Computed values

[DFT (LDA)] trigonal Mn6SSe4Te [P3m1] (remark: another spin order may be lower): net magnetic moment per formula unit = 29.17 μB
[BEEF-vdW] tetragonal Al2GaCr [I4/mmm]: net magnetic moment per formula unit = 0.00 μB
[revTPSS] orthorhombic PdMg4Sr [Pmma]: net magnetic moment per formula unit = 0.00 μB
[LAK] trigonal Au2Co2Mo [P-3m1] (remark: another spin order may be lower): net magnetic moment per formula unit = 3.79 μB
[DFT (r2SCAN)] tetragonal YSbO4 [P4/nbm]: net magnetic moment per formula unit = 0.00 μB
[r2SCAN+rVV10] monoclinic SnCs2Te3 [P21/c]: net magnetic moment per formula unit = 0.00 μB
[DFT-PBE] hexagonal CuRh [P-6m2] (remark: doubtful; another spin order may be lower): net magnetic moment per formula unit = 0.51 μB
[DFT (r2SCAN)] tetragonal As8O4 [I-42m]: net magnetic moment per formula unit = 0.00 μB
[hybrid DFT (HSE06)] monoclinic BiLaBa2O6 [C2/m]: net magnetic moment per formula unit = 0.00 μB
[DFT-PBEsol] tetragonal Al2MnV [P4/mmm] (remark: another spin order may be lower): net magnetic moment per formula unit = 2.22 μB
[r2SCAN+U] IrV2O6 [P42/mnm]: net magnetic moment per formula unit = 1.00 μB
[hybrid DFT (HSE06)] tetragonal FePdOTe [P4/nmm] (remark: doubtful: it relaxed to a cell whose proportions differ from the given one's by over 8%; other calculations of this phase find no net moment): net magnetic moment per formula unit = 4.48 μB
[r2SCAN+rVV10] monoclinic potassium fluoroselenite [P21/m]: net magnetic moment per formula unit = 0.00 μB
[DFT (LDA)] hexagonal zinc(II) selenide: net magnetic moment per formula unit = 0.00 μB
[r2SCAN0] ErOF [R-3m] (remark: other calculations of this phase find no net moment): net magnetic moment per formula unit = 3.0 μB
[TM] rhombohedral AlCrBi2O6 [R3] (remark: other calculations of this phase find no net moment): net magnetic moment per formula unit = 3.0 μB
[DFT (r2SCAN)] orthorhombic RhCoSi [Cmcm]: net magnetic moment per formula unit = 0.00 μB
[DFT (r2SCAN)] Na2MgSnSe4 [I-4]: net magnetic moment per formula unit = 0.00 μB
[r2SCAN+rVV10] hexagonal La3SbSe2 [P63/mmc]: net magnetic moment per formula unit = 0.00 μB
[r2SCAN+rVV10] Ba2Zn2P3 [C2/m]: net magnetic moment per formula unit = 0.00 μB
[DFT (r2SCAN)] rhombohedral Ni3Co6V2Ta [R-3m] (remark: doubtful; another spin order may be lower): net magnetic moment per formula unit = 3.42 μB
[DFT (r2SCAN)] Li7Zn5Sc3S13 [P3m1]: net magnetic moment per formula unit = 0.00 μB
[DFT (r2SCAN)] cubic Sn4Ni4Ca3 [I-43m]: net magnetic moment per formula unit = 1.46 μB
[r2SCAN+rVV10] rhombohedral Al3CoMg2O8 [R-3m]: net magnetic moment per formula unit = 0.00 μB
[r2SCAN+rVV10] CuInO(AsO4) [C2/c]: net magnetic moment per formula unit = 0.00 μB
[DFT (r2SCAN)] M'-YTaO4 [P2/c]: net magnetic moment per formula unit = 0.00 μB
[r2SCAN+rVV10] tetragonal ZrLaKO4 [P4/nmm]: net magnetic moment per formula unit = 0.00 μB
[DFT (r2SCAN)] trigonal Ga9Cu4Mn2 [P-3m1]: net magnetic moment per formula unit = 0.00 μB
[DFT (LDA)] tetragonal CoRh2Fe [I-4m2]: net magnetic moment per formula unit = 3.47 μB
[DFT (r2SCAN)] hexagonal AlGa3O3 [P63/mmc]: net magnetic moment per formula unit = 0.00 μB
[DFT-PBE] rhombohedral RuFeBiMnO6 [R3] (remark: not the ground state): net magnetic moment per formula unit = 7.69 μB
[DFT (r2SCAN)] tetragonal In2AsTe [P4/mmm]: net magnetic moment per formula unit = 0.00 μB